Within r²SCAN+rVV10, Bi6 Mg10 Mn1 Te2 [P3m1] is found to have an energy gain of the lowest magnetic state found (collinear or noncollinear) over the trial's own order of 0.0 meV per magnetic atom, an energy gain of noncollinear order at fixed geometry of 0.0 meV per magnetic atom, a stabilisation energy of non-collinear magnetic order with respect to the lowest-energy collinear order of 0.0 meV per magnetic atom, a noncoplanar stabilization energy relative to the most stable coplanar or collinear spin configuration of 0.0 meV per magnetic atom, an energy of the FM state above the lowest magnetic order (collinear or noncollinear) of 57 meV per magnetic atom and a magnetization allowing for noncollinear spins of 0.00 T.

Bi1 Ca2 O6 Sc1 [R3] ([0001]–[11-20] shear strain: +2.25%) was studied in G0W0+BSE, where its exciton binding energy (lowest direct state) equals 0.913 eV, its E_opt (first bright exciton) equals 3.876 eV and its 589 nm refractive index with excitonic contributions included equals 2.089.

Ca2 La4 Mn2 N1 O1 [I4/mmm] was studied in PBEsol+SOC, where its magnetic moment equals 0.72 Bohr magnetons per atom.

Within hybrid DFT (HSE06), the (11-20) surface of CsNiI3 [P63/mmc] (ending in half a plane of CsNiI over I, from the bulk band edges) is found to have a surface EA of 3.04 eV.

Within DFT (r2SCAN), Bi1 Ca2 O6 Ta1 [R-3] is found to have an E_above_hull of 81 meV atom⁻¹, an E_coh of 5.89 eV per atom, a density of 6.68 g/cm^3 and an E_form (SOC) of -2.695 eV per atom.

Within DFT (r2SCAN), Ge1 In1 O6 Sb1 [P4_2nm] is found to have a bulk modulus divided by modulus of rigidity of 2.05, a vl of 7.24 km/s, a transverse wave speed cT of 3.94 km/s, a Debye sound velocity vD of 4.39 km/s, a ΘD of 585 K and a minimum lattice thermal conductivity of 1.7 W/m·K.

C11H11NO5Zn [P2_1] was studied in r²SCAN+rVV10, where its size of the Zn NMR quadrupolar coupling CQ equals 20.7 MHz and its highest-frequency Zn NQR line equals 5.85 MHz.

V5Ge4 [Pnma] was studied in PBEsol+DMFT at 600 K with a fixed double counting, paramagnetic, where its DMFT gap in the paramagnetic phase equals 0.0 eV, its DMFT quasiparticle mass enhancement m*/mb equals 1.60, its γ_DMFT per f.u. equals 38.8 mJ/(mol K²), its instantaneous local moment (DFT+DMFT) equals 2.121 Bohr magnetons and its DMFT local moment m_loc on long timescales equals 0.82 Bohr magnetons.

Within DFT (r2SCAN), Ag1 La2 Zn5 [Cmcm] is found to have a ρ × λ (worst axis) of 34.1 ×10⁻¹⁶ Ω m².

An Al substitutional on Si in Hf1 Na2 O7 Si2 [P-1] (site multiplicity 2, Wyckoff letter i, coordinates 0.27, 0.85, 0.85) was studied in r²SCAN with HSE06 band edges, where its full width at half maximum of the emission band at room temperature for electron capture at charge 0 equals 0.82 eV.

Within r²SCAN+rVV10, GaP(110)/Sb2Te3(0001) is found to have an interface separation energy of 0.297 J/m^2, a shortest nearest-neighbor distance across the interface of 3.32 Å and a dipole-induced potential shift at the interface of 0.285 eV.

Within DFT (r2SCAN), Au4 Bi1 [Imma] is found to have an electric field gradient Vzz at Bi of -13.7 ×10²¹ V/m², a size of the Bi NMR quadrupolar coupling CQ of 139 MHz and a highest-frequency Bi NQR line of 23.2 MHz.